DFT results

Within r2SCAN+rVV10, ScGe3 (Cmcm) is found to have an enthalpy of formation of -0.42 eV atom⁻¹.
Within r2SCAN+rVV10, C10H10Br4MnN2 (C2/c) is found to have a volume per atom of 12.3 Å³/atom.
Within r2SCAN+rVV10, MgSn2Bi (P2_1/m) is found to have a ρ of 7.20 g/cm3.
Within optB88-vdW, CoGa2 (P4/mmm) is found to have an average DOS within approximately ±0.2 eV of the Fermi level of 0.584 states/eV per atom and a mean carrier speed at the Fermi energy of 4.923 10⁵ m/s.
Within r2SCAN meta-GGA, YSc5Al6 (Immm) is found to have an imaginary part of the interband dielectric function at 0.5 eV of 9.2, an imaginary part of the interband dielectric function at 0.75 eV of 14, an imaginary part of the interband dielectric function at 1 eV of 18, an imaginary part of the interband dielectric function at 1.25 eV of 25, an imaginary part of the interband dielectric function at 1.5 eV of 37 and an imaginary part of the interband dielectric function at 2 eV of 30.
Pd8InSn2 (Immm) was studied in GAM, where its average DOS within approximately ±0.4 eV of the Fermi level equals 0.328 states/eV per atom.
Within r2SCAN meta-GGA, HfPd2Zn (Pmmn) is found to have a resistivity–mean free path product along the worst axis of 14.8 ×10⁻¹⁶ Ω m².
Within r2SCAN+rVV10 shifted to the HSE06 gap, TlCmS2 (R-3m) is found to have a refractive index at 589 nm (E ⊥ c) of 2.87 and a c-axis refractive index at 589 nm of 2.85.
I-42m V3S(110) on I-42d AgInS2(110) was studied in r2SCAN+rVV10 (remark: this method failed a lab check: work of separation), where its interface separation energy equals 1.73 J/m2.
Within HSE06 hybrid DFT, LiHfSnS4 (Imma) is found to have a calculated band gap including spin-orbit coupling of 0.00 eV.
CoFeCrO4 (P4_122) was studied in r2SCAN+U, where its calculated Eg equals 1.72 eV.
Within DFT (PBEsol), Ti6CoPt (I4/mmm) is found to have a volume per atom of 15.2 Å³/atom.
HfZrCSi (R3m) was studied in DFT (PBEsol), where its average DOS within approximately ±0.2 eV of the Fermi level equals 0.351 states/eV per atom and its mean carrier speed at the Fermi energy equals 5.747 10⁵ m/s.
Within r2SCAN meta-GGA, CaYCo (Cmcm) is found to have an incompressibility of 33 GPa.
Ir3Zn (I4/mmm) was studied in r2SCAN meta-GGA, where its volume per atom equals 14.0 Å³/atom.
Within r2SCAN+rVV10, Sc4Te4Se (C2/m) is found to have a free-carrier plasma energy without interband screening of 2.85 eV, a smallest principal Drude plasma energy ħω_p of 2.22 eV, a lowest plasmon energy of 17.30 eV, a solar absorptivity of the opaque material of 65 %, a T_lum (film thickness 10 nm) of 44 % and a hyperbolic spectral bandwidth Δ(ħω) of 0.00 eV.
ScRh6Ir (Fm-3m) was studied in r2SCAN meta-GGA (remark: metallic, and in good metals electrons carry most of the heat), where its electron thermal conductivity ke at 300 K (WF law) equals 84 W m-1 K-1, its K/μ equals 1.79, its longitudinal sound velocity equals 6.00 km/s, its transverse wave speed cT equals 3.40 km/s, its average sound velocity equals 3.78 km/s, its Debye temperature θD equals 464 K and its theoretical minimum κL equals 1.2 W m-1 K-1.
Electron transport in hexagonal elpasolite Cs2NaGaF6 was studied in HSE06 + spin-orbit coupling, where its (PF/τ)_max (300 K) equals 2.9 ×10¹⁰ W/(m K² s), its (PF/τ)_max (600 K) equals 8.0 ×10¹⁰ W/(m K² s) and its (PF/τ)_max (900 K) equals 14 ×10¹⁰ W/(m K² s).
Within r2SCAN meta-GGA, Sr2B5O9(OH)·H2O (P1) is found to have an elastic constant C11 of 124 GPa, an elastic constant C12 of 52.5 GPa, an elastic constant C13 of 29.0 GPa, an elastic constant C22 of 193 GPa, an elastic constant C23 of 29.7 GPa and an elastic constant C33 of 143 GPa.
a (111)-oriented Nb6RhPd surface (Pm-3) (half a layer of Pd termination above 3 Nb) was studied in r2SCAN meta-GGA, where its E_vac − EF equals 3.79 eV.
Within r2SCAN meta-GGA, TaPd2Pt (I4/mmm) is found to have an elastic shear modulus of 97.8 GPa, a Young's modulus E of 259 GPa, a Poisson's ratio σ of 0.33, a ρ of 15.9 g/cm3, a bulk modulus of 247 GPa and a universal elastic anisotropy (AU) of 0.71.
Within r2SCAN+U, Rb4LiPu3O12 (I4/m) is found to have a rubidium 4p occupation number per atom of 5.9, an occupied Rb 4p band center relative to the valence band maximum of -9.12 eV, a plutonium 6d occupation number per atom of 1.7, an occupied Pu 6d band center relative to the valence band maximum of -3.48 eV, a plutonium 5f occupation number per atom of 4.8 and an occupied Pu 5f band center relative to the valence band maximum of -2.09 eV.
La4MnOS6 (P6_3mc) was studied in r2SCAN meta-GGA, where its incompressibility equals 73 GPa.
Within r2SCAN+rVV10, antifluorite potassium sulfide (111) with a fcc cobalt (111) overlayer (remark: this method failed a lab check: work of separation) is found to have an interface separation energy of 0.41 J/m2.